First-principles data

We ran r2SCAN on LaCrAsO (P4/nmm) and found that its main component V_zz of the EFG tensor at La is 5.55 ×10²¹ V/m², its lanthanum electric field gradient (EFG) asymmetry parameter is 0.00, its magnitude of C_Q(La) is 27.6 MHz, its position of the highest-frequency peak in the lanthanum NQR spectrum is 5.92 MHz, its main component V_zz of the EFG tensor at Cr is 1.54 ×10²¹ V/m² and its chromium electric field gradient (EFG) asymmetry parameter is 0.00.